Simulation summary

C₁₉H₂₀Ru in #2 by r²SCAN+rVV10 shifted to the HSE06 gap -> direct absorption onset at α = 1 μm⁻¹ 3.26 eV, theoretical optical absorption onset relative to Eg 0.04 eV, direct absorption onset at α = 10 μm⁻¹ 3.39 eV, direct optical absorption coefficient α at λ = 589 nm 0.00 per μm, photovoltaic efficiency limit of a 0.5 μm film from direct optical transitions 2.5 %
lithium thallium lead chloride LiTlPb₂Cl₆ in #146 by r²SCAN+rVV10 shifted to the HSE06 gap -> direct absorption onset at α = 1 μm⁻¹ 4.13 eV, theoretical optical absorption onset relative to Eg 0.02 eV, direct absorption onset at α = 10 μm⁻¹ 4.53 eV, direct optical absorption coefficient α at λ = 589 nm 0.00 per μm, photovoltaic efficiency limit of a 0.5 μm film from direct optical transitions 0.0 %
potassium copper chromium fluoride KCuCrF₆ in #14 by r²SCAN+U shifted to the HSE06 gap -> direct absorption onset at α = 1 μm⁻¹ 4.11 eV, theoretical optical absorption onset relative to Eg 0.00 eV, direct absorption onset at α = 10 μm⁻¹ 4.73 eV, direct optical absorption coefficient α at λ = 589 nm 0.00 per μm, photovoltaic efficiency limit of a 0.5 μm film from direct optical transitions 0.0 %
SOF₂ in #14 by r²SCAN+rVV10 shifted to the HSE06 gap -> direct absorption onset at α = 1 μm⁻¹ 7.03 eV, theoretical optical absorption onset relative to Eg 0.12 eV, direct absorption onset at α = 10 μm⁻¹ 7.13 eV, direct optical absorption coefficient α at λ = 589 nm 0.00 per μm, photovoltaic efficiency limit of a 0.5 μm film from direct optical transitions 0.0 %
lanthanum americium zirconium oxide La₃AmZr₄O₁₄ in #166 by r²SCAN shifted to the HSE06 gap -> direct absorption onset at α = 1 μm⁻¹ 3.55 eV, theoretical optical absorption onset relative to Eg 0.06 eV, direct absorption onset at α = 10 μm⁻¹ 6.42 eV, direct optical absorption coefficient α at λ = 589 nm 0.00 per μm, photovoltaic efficiency limit of a 0.5 μm film from direct optical transitions 0.4 %
calcium cobalt oxide Ca₃Co₄O₉ in #1 by r²SCAN+U shifted to the HSE06 gap -> direct absorption onset at α = 1 μm⁻¹ 2.98 eV, theoretical optical absorption onset relative to Eg 0.06 eV, direct absorption onset at α = 10 μm⁻¹ 3.55 eV, direct optical absorption coefficient α at λ = 589 nm 0.00 per μm, photovoltaic efficiency limit of a 0.5 μm film from direct optical transitions 4.8 %
Fr₂SbF₈ in #12 by r²SCAN shifted to the HSE06 gap -> direct absorption onset at α = 1 μm⁻¹ 4.27 eV, theoretical optical absorption onset relative to Eg 0.05 eV, direct optical absorption coefficient α at λ = 589 nm 0.00 per μm, photovoltaic efficiency limit of a 0.5 μm film from direct optical transitions 0.0 %
Ni(IO₃)₂·2H₂O in #61 by r²SCAN+rVV10 shifted to the HSE06 gap -> direct absorption onset at α = 1 μm⁻¹ 4.25 eV, theoretical optical absorption onset relative to Eg 0.43 eV, direct absorption onset at α = 10 μm⁻¹ 5.15 eV, direct optical absorption coefficient α at λ = 589 nm 0.00 per μm, photovoltaic efficiency limit of a 0.5 μm film from direct optical transitions 0.0 %
Li₄MnSi₂S₇ in #9 by r²SCAN shifted to the HSE06 gap -> direct absorption onset at α = 1 μm⁻¹ 4.25 eV, theoretical optical absorption onset relative to Eg 0.08 eV, direct absorption onset at α = 10 μm⁻¹ 5.13 eV, direct optical absorption coefficient α at λ = 589 nm 0.00 per μm, photovoltaic efficiency limit of a 0.5 μm film from direct optical transitions 0.0 %
BaCo₂(AsO₄)₂ in #148 by r²SCAN+U shifted to the HSE06 gap -> direct absorption onset at α = 1 μm⁻¹ 4.21 eV, theoretical optical absorption onset relative to Eg 0.42 eV, direct absorption onset at α = 10 μm⁻¹ 5.70 eV, direct optical absorption coefficient α at λ = 589 nm 0.00 per μm, photovoltaic efficiency limit of a 0.5 μm film from direct optical transitions 0.0 %
Ba4AgGaS6 in P21/c by r²SCAN+rVV10 shifted to the HSE06 gap -> direct absorption onset at α = 1 μm⁻¹ 3.09 eV, theoretical optical absorption onset relative to Eg 0.21 eV, direct absorption onset at α = 10 μm⁻¹ 3.80 eV, direct optical absorption coefficient α at λ = 589 nm 0.00 per μm, photovoltaic efficiency limit of a 0.5 μm film from direct optical transitions 3.3 %
Na4AlV3O8 in C2/m by r²SCAN+U shifted to the HSE06 gap -> direct absorption onset at α = 1 μm⁻¹ 2.88 eV, theoretical optical absorption onset relative to Eg 0.24 eV, direct absorption onset at α = 10 μm⁻¹ 2.92 eV, direct optical absorption coefficient α at λ = 589 nm 0.00 per μm, photovoltaic efficiency limit of a 0.5 μm film from direct optical transitions 5.2 %
lead aluminum oxide PbAl₄O₇ in #31 by r²SCAN shifted to the HSE06 gap with spin–orbit coupling -> direct absorption onset at α = 1 μm⁻¹ 5.27 eV, theoretical optical absorption onset relative to Eg 0.49 eV, direct absorption onset at α = 10 μm⁻¹ 5.37 eV, direct optical absorption coefficient α at λ = 589 nm 0.00 per μm, photovoltaic efficiency limit of a 0.5 μm film from direct optical transitions 0.0 %
Sr(IO₃)₂ in #2 by r²SCAN shifted to the HSE06 gap -> direct absorption onset at α = 1 μm⁻¹ 5.14 eV, theoretical optical absorption onset relative to Eg 0.14 eV, direct absorption onset at α = 10 μm⁻¹ 5.31 eV, direct optical absorption coefficient α at λ = 589 nm 0.00 per μm, photovoltaic efficiency limit of a 0.5 μm film from direct optical transitions 0.0 %
rubidium lithium plutonium bromide RbLiPuBr₅ in #15 by r²SCAN+rVV10 shifted to the HSE06 gap -> direct absorption onset at α = 1 μm⁻¹ 3.64 eV, theoretical optical absorption onset relative to Eg 0.31 eV, direct absorption onset at α = 10 μm⁻¹ 5.95 eV, direct optical absorption coefficient α at λ = 589 nm 0.00 per μm, photovoltaic efficiency limit of a 0.5 μm film from direct optical transitions 0.9 %
rubidium sodium cerium fluoride Rb₃Na₂CeF₉ in #164 by r²SCAN shifted to the HSE06 gap -> direct absorption onset at α = 1 μm⁻¹ 3.98 eV, theoretical optical absorption onset relative to Eg 0.72 eV, direct absorption onset at α = 10 μm⁻¹ 6.05 eV, direct optical absorption coefficient α at λ = 589 nm 0.00 per μm, photovoltaic efficiency limit of a 0.5 μm film from direct optical transitions 0.4 %
cesium lanthanum holmium selenide Cs₃LaHo₂Se₆ in #12 by r²SCAN+rVV10 shifted to the HSE06 gap (remark: 4f levels left out) -> direct absorption onset at α = 1 μm⁻¹ 3.25 eV, theoretical optical absorption onset relative to Eg 0.56 eV, direct absorption onset at α = 10 μm⁻¹ 3.39 eV, direct optical absorption coefficient α at λ = 589 nm 0.00 per μm, photovoltaic efficiency limit of a 0.5 μm film from direct optical transitions 2.2 %
RaClF in P4/nmm by r²SCAN+rVV10 shifted to the HSE06 gap -> direct absorption onset at α = 1 μm⁻¹ 7.21 eV, theoretical optical absorption onset relative to Eg 0.24 eV, direct absorption onset at α = 10 μm⁻¹ 7.79 eV, direct optical absorption coefficient α at λ = 589 nm 0.00 per μm, photovoltaic efficiency limit of a 0.5 μm film from direct optical transitions 0.0 %
C₁₈H₂₀N₂O₄S₂ in #2 by r²SCAN+rVV10 shifted to the HSE06 gap -> direct absorption onset at α = 1 μm⁻¹ 4.12 eV, theoretical optical absorption onset relative to Eg 0.18 eV, direct absorption onset at α = 10 μm⁻¹ 4.13 eV, direct optical absorption coefficient α at λ = 589 nm 0.00 per μm, photovoltaic efficiency limit of a 0.5 μm film from direct optical transitions 0.0 %
Ba₃SeS₂ in #71 by r²SCAN+rVV10 shifted to the HSE06 gap -> direct absorption onset at α = 1 μm⁻¹ 3.11 eV, theoretical optical absorption onset relative to Eg 0.16 eV, direct absorption onset at α = 10 μm⁻¹ 3.42 eV, direct optical absorption coefficient α at λ = 589 nm 0.00 per μm, photovoltaic efficiency limit of a 0.5 μm film from direct optical transitions 3.2 %
cesium terbium sulfide CsTbS₂ in #194 by r²SCAN+rVV10 shifted to the HSE06 gap (remark: 4f levels left out) -> direct absorption onset at α = 1 μm⁻¹ 3.70 eV, theoretical optical absorption onset relative to Eg 0.63 eV, direct absorption onset at α = 10 μm⁻¹ 3.86 eV, direct optical absorption coefficient α at λ = 589 nm 0.00 per μm, photovoltaic efficiency limit of a 0.5 μm film from direct optical transitions 0.4 %
LiAlP₂Se₆ in #5 by r²SCAN+rVV10 shifted to the HSE06 gap -> direct absorption onset at α = 1 μm⁻¹ 3.09 eV, theoretical optical absorption onset relative to Eg 0.24 eV, direct absorption onset at α = 10 μm⁻¹ 3.36 eV, direct optical absorption coefficient α at λ = 589 nm 0.00 per μm, photovoltaic efficiency limit of a 0.5 μm film from direct optical transitions 4.0 %
SrPbGeO₅ in #15 by r²SCAN shifted to the HSE06 gap -> direct absorption onset at α = 1 μm⁻¹ 3.34 eV, theoretical optical absorption onset relative to Eg 0.52 eV, direct absorption onset at α = 10 μm⁻¹ 3.84 eV, direct optical absorption coefficient α at λ = 589 nm 0.00 per μm, photovoltaic efficiency limit of a 0.5 μm film from direct optical transitions 1.7 %
magnesium cobalt oxide Mg₃CoO₄ in #65 by r²SCAN+U shifted to the HSE06 gap -> direct absorption onset at α = 1 μm⁻¹ 4.64 eV, theoretical optical absorption onset relative to Eg 0.24 eV, direct optical absorption coefficient α at λ = 589 nm 0.00 per μm, photovoltaic efficiency limit of a 0.5 μm film from direct optical transitions 0.0 %